Simulation summary

crystal	symmetry	functional	result
tetragonal InS	I4/mcm	PET-MAD-S 1.6 (machine-learned potential)	conventional cell volume 409.3 Å³; number of formula units Z 8
tetragonal ordered ZrNbAl0.5Ga0.5	P4mm	MACE-MPA-0 (machine-learned potential)	cell volume V (6 atoms) 117.0 Å³